First-principles data

At the r2SCAN+rVV10 with HSE06 band edges level, the ThNi2(10-10)/Bi2S3(100) interface (remark: this method failed a lab check: a barrier's change between two metals on one substrate) shows a barrier height ΦBp of 1.53 eV.
According to MS-PBEl, Au2CuSn4 (R-3m, No. 166) (remark: doubtful: it includes the strain energy of another functional's geometry) has a heat of formation of -0.18 eV atom⁻¹.
At the r2SCAN with spin–orbit coupling level, CsCr(CO3)2 (R-3, No. 148) shows a spin magnetization μ₀M of 0.25 T.
According to r2SCAN shifted to the HSE06 gap, PrNdNb2O8 (I-4, No. 82) has a n∞ of 2.06, an electronic contribution to the dielectric constant of 4.23, a real refractive index (589 nm) of 2.10, a long-wavelength birefringence of 0.066, a refractive-index anisotropy at 589 nm of 0.072 and an Abbe number Vd of 38.
At the DFT-r2SCAN level, Ni2Pt3 (P-1, No. 2) shows a normalized volume derivative of the magnetic moment, (V/M)(dM/dV) of 0.59 and a modulus of hydrostatic compression of 226 GPa.
According to DFT-PBEsol, CdZrSi2O7 (C2) has a calculated smallest direct gap of 3.799 eV.
According to TM, TeSe3 (R-3c, No. 167) has a volume of 23.7 Å^3/atom.
At the r2SCAN with spin–orbit coupling level, Ni2FeSe4 (C2/m, No. 12) shows a spin magnetization μ₀M of 0.16 T.